## Zr$_{3}$AgGa$_{3}$ [C2/m]
r2SCAN meta-GGA results
width of the hyperbolic frequency range: 0.00 eV
mean ε2 over 800–2500 nm (interband only, no Drude term): 34

## Ca$_{2}$Rh$_{3}$PtSb$_{4}$ [P$\bar{4}$m2]
r2SCAN meta-GGA results
5p-projected electron count per Sb site in the occupied bands: 3.6
antimony 5p band centre (filled states only, Fermi level at zero): -3.91 eV

## FeCo2Al8 [Immm]
r2SCAN meta-GGA results
average Bader volume per Fe atom: 20.9 Å³
average Bader volume per Co atom: 27.1 Å³
average Bader volume per Al atom: 9.3 Å³

## SrAg$_{2}$GeS$_{4}$ [I222]
r2SCAN meta-GGA results
remark: signs depend on the cell's orientation
electronic EO coefficient r$_{52}$^el: -0.71 pm/V
electronic EO coefficient r$_{41}$^el: -0.75 pm/V
electronic EO coefficient r$_{63}$^el: -0.62 pm/V

## tin diselenide (SnSe$_{2}$) [Fd$\bar{3}$m]
HSE06 hybrid DFT results
theoretical E$_{g}$: 0.9 eV
expt.: SnSe2 (phase not stated): band gap 1.0 eV (single crystal, indirect, forbidden transitions, optical absorption)

## Mn$_{3}$SiB [P$\bar{6}$m2], (11$\bar{2}$2)-oriented surface
r2SCAN meta-GGA results
γ$_{surf}$: 1.8 J/m^2

## RuP3 [P-1], P vacancy, site 2i at 0.16 0.78 0.34, in the growth that favours it most
r2SCAN with HSE06 band edges results
remark: further charges may be stable
formation energy (E$_{F}$ = E$_{g}$/2): 3.19 eV

## 10H-zinc sulfide
r2SCAN+D3(BJ)-ATM results
lowest optical-branch frequency at the BZ center (negative for an imaginary mode): 27.80 1/cm
orientationally averaged electronic relative permittivity ε$_{r}$,∞: 5.424
long-wavelength index of refraction (isotropic average): 2.329
signed birefringence (n$_{ε}$ − n$_{ω}$): 0.005
expt.: ZnS (phase not stated): refractive index 2.356 (298 K); ZnS (wurtzite, P63mc): size of the birefringence 0.02; ZnS (zinc blende, F-43m): electronic permittivity 5.1

## ZrCo$_{2}$P$_{2}$ [P$\bar{3}$m1], +2% [11$\bar{2}$0] uniaxial strain
DFT (PBEsol) results
remark: without LO-TO splitting
highest Γ-point phonon frequency: 412 1/cm

## Ga$_{6}$P$_{3}$As$_{2}$Sb [P$\bar{4}$m2]
DFT (PBEsol) results
K$_{0}$: 73 GPa

## Ba$_{8}$Zr$_{3}$Sb$_{4}$O$_{24}$ [I4/mmm]
r2SCAN meta-GGA results
remark: without LO-TO splitting
highest Γ-point phonon frequency: 795 1/cm

## LiCa2Ge3 [Pnnm]
r2SCAN meta-GGA results
K$_{0}$: 48 GPa

## β-PbF$_{2}$(111) with a monoclinic Bi$_{2}$Se$_{3}$O$_{10}$(100) overlayer
r2SCAN+rVV10 results
interfacial work of separation: 0.357 J/m^2
minimum distance across the interface d$_{min}$: 2.05 angstrom
dipole-induced potential shift at the interface: 1.02 eV

## BaSn [P6$_{3}$/mmc]
DFT (PBEsol) results
remark: doubtful
density of states N(E) averaged over approximately E$_{F}$ ± 0.2 eV: 1.040 states/eV per atom
Fermi-surface average of v$_{F}$: 3.799 10⁵ m/s

## Ba$_{4}$Ir$_{2}$O$_{9}$ [P$\bar{3}$m1]
HSE06 hybrid DFT results
theoretical energy gap for one spin direction: 3.65 eV

## RbCdClBr$_{2}$ [P2$_{1}$/m]
HSE06 hybrid DFT results
theoretical E$_{g}$: 4.3 eV